Simulation summary

Within r2SCAN+rVV10 shifted to the HSE06 gap, C30H37NO6 (space group P1) is found to have an onset of direct absorption at 1 per μm of 3.93 eV, a calculated onset above band gap of 0.01 eV, an onset of direct absorption at 10 per μm of 3.94 eV, a direct absorption at 589 nm of 0.00 per μm and an efficiency of an ideal solar cell 0.5 μm thick by direct absorption of 0.1 %.